Computed values

Q: What does r2SCAN+rVV10 give for PbCuF4 in P4/mbm?
A: The conventional cell volume (12 atoms) is 172.6 Å³ and the volume per atom is 14.38 Å³.

Task: estimate the PBEsol result for RuRh in P4/mmm.
Answer: unit-cell volume 26.83 Å³ and number of formula units Z 1

Q: What does r2SCAN give for TiSiC2 in R3m?
A: The unit cell volume (hexagonal axes) is 561.7 Å³ and the number of formula units Z is 12.

Q: What does PET-OMAD-S (machine-learned potential) give for RbAgCl2 in P4/mmm?
A: The volume of the unit cell (4 atoms) is 108.7 Å³.

Q: What does PBEsol give for MgZnC2N4 in P2/m?
A: The unit cell volume is 85.29 Å³ and the number of formula units Z is 1.

Q: What does PBEsol give for ScC2 in C2/c?
A: The volume of the conventional unit cell (12 atoms) is 134.0 Å³.

Q: What does GFN1-xTB (tight binding) give for Ga2InP3 in P3m1?
A: The unit cell volume (6 atoms) is 140.7 Å³ and the volume per atom is 23.45 Å³.

Task: estimate the r2SCAN+D3(BJ) result for TeSe2 in R-3m.
Answer: unit-cell volume (hexagonal axes) 251.7 Å³ and number of atoms in the cell 9

Task: estimate the PBEsol result for MgLuNO in P4/mmm.
Answer: unit-cell volume 47.12 Å³ and number of formula units Z 1

Q: What does r2SCAN give for Ti3Cu2O in P4132?
A: The conventional cell volume (Z = 4) is 301.4 Å³ and the volume per atom is 12.56 Å³.

Q: What does PBE give for Pd in Fm-3m?
A: The unit cell volume is 61.18 Å³ and the number of atoms in the cell is 4.

Task: estimate the r2SCAN+rVV10 result for C8H12N2O4S2Zn in P21.
Answer: unit-cell volume (58 atoms) 548.7 Å³ and volume per atom 9.460 Å³

Task: estimate the r2SCAN+rVV10 result for RbScTe2 in I4/mcm.
Answer: unit-cell volume 590.6 Å³ and number of formula units Z 4

Q: What does r2SCAN give for TiMnAlGa in I4/mmm (remark: doubtful)?
A: The volume of the unit cell is 237.9 Å³ and the number of formula units Z is 4.

Task: estimate the PBE+D3(BJ) result for perovskite KMgF3 in Pm-3m.
Answer: unit cell volume (5 atoms) 64.40 Å³

Task: estimate the PET-OMat-S (machine-learned potential) result for LaRuIrAsP in C222.
Answer: unit cell volume (20 atoms) 377.4 Å³

Q: What does revPBE+D3 give for CaB6 in Pm-3m?
A: The cell volume V is 69.37 Å³ and the number of atoms in the cell is 7.

Q: What does PET-OMat-S (machine-learned potential) give for Cu2HgSiS2Te2 in P1?
A: The unit cell volume (8 atoms) is 190.8 Å³.

Task: estimate the PBE result for ZrNbN2 in P4/mmm.
Answer: volume of the conventional unit cell 45.80 Å³ and number of formula units Z 1

Q: What does PET-OMAD-S (machine-learned potential) give for Re3P2S3 in P-62m?
A: The cell volume is 116.5 Å³ and the number of atoms in the cell is 8.

Q: What does r2SCAN give for Hf3NbCN3 in Pm-3m?
A: The cell volume V (Z = 1) is 92.21 Å³.

Q: What does N12 give for MgCd4Hg3S8 in P3m1?
A: The volume of the unit cell is 396.5 Å³ and the number of formula units Z is 1.

Task: estimate the rev-vdW-DF2 result for Ag2O in R-3m.
Answer: unit-cell volume (hexagonal axes) 255.1 Å³ and number of atoms in the cell 18

Q: What does LDA give for Sr2LaCu2ZnSi3 in Cmcm?
A: The cell volume is 761.8 Å³ and the number of formula units Z is 4.

Q: What does r2SCAN give for K4Ag3AuC8 in Fmmm?
A: The unit-cell volume is 1577 Å³ and the number of atoms in the cell is 64.

Q: What does MACE-MPA-0 (machine-learned potential) give for Si4Ge2CSn in P3m1?
A: The volume of the conventional unit cell (8 atoms) is 163.7 Å³.

Task: estimate the r2SCAN result for KAuH3 in I4/mmm.
Answer: conventional cell volume 287.0 Å³ and number of formula units Z 4

Q: What does r2SCAN give for CdZn4SeTe4 in R-3m?
A: The cell volume (hexagonal axes) is 702.4 Å³ and the number of formula units Z is 3.

Task: estimate the PBEsol result for Hf5CrCo4 in P4/mmm.
Answer: conventional cell volume (10 atoms) 152.6 Å³

Task: estimate the SCAN result for paraelectric CsH2PO4.
Answer: cell volume V (Z = 2) 229.6 Å³

Q: What does HSE06 give for Mg2Au4SeS7 in P1?
A: The unit cell volume (14 atoms) is 275.8 Å³.

Task: estimate the r2SCAN result for HfRuGa in P-62m.
Answer: volume of the unit cell 148.3 Å³ and number of formula units Z 3